Simulation summary

We ran r2SCAN on CaIrPb₂ (No. 63) (under biaxial strain of -2% in the (001) plane) and found that its unit cell dimension a is 4.296 Å, its cell length b is 10.84 Å, its unit cell dimension c is 8.232 Å, its ρ_calc is 11.21 g/cm³, its mean nearest-neighbour (NN) spacing is 2.896 Å and its minimum first-shell coordination distance d_min of Ir is 2.832 Å.
We ran r2SCAN+rVV10 on Cu₂HgSe₂SiTe₂ (No. 5) and found that its stiffness coefficient c11 is 94.9 GPa, its stiffness coefficient c12 is 52.3 GPa, its stiffness coefficient c13 is 40.8 GPa, its stiffness coefficient c22 is 84.5 GPa, its stiffness coefficient c23 is 52.7 GPa and its stiffness coefficient c33 is 91.8 GPa.
When La₃Na₃S₈Sn (No. 166) is calculated with r2SCAN+rVV10, the calculated lowest direct bandgap including spin-orbit interaction is 1.23 eV.
When holes in β-Sr2SiO4 (P21/c) is calculated with HSE06 with spin–orbit coupling, the Seebeck coefficient at 900 K and a carrier concentration of 1e+18 cm⁻³ is 827 uV/K, the Seebeck coefficient at 900 K and a carrier concentration of 1e+19 cm⁻³ is 629 uV/K, the Seebeck coefficient at 900 K and a carrier concentration of 1e+20 cm⁻³ is 430 uV/K and the Seebeck coefficient at 900 K and a carrier concentration of 1e+21 cm⁻³ is 234 uV/K.